{"compound": "MgScTiCSn", "space_group": "Pmmm", "method": "r2SCAN", "atomic volume [Å^3/atom]": 16.8}
{"compound": "Cs3YBi2S6", "space_group": "C2/m", "method": "r2SCAN+rVV10", "energy above the convex hull [meV/atom]": 0.0, "cohesive energy per atom [eV per atom]": 3.87, "crystallographic density D_x [g/cc]": 5.13, "E_form (SOC) [eV per atom]": -1.293}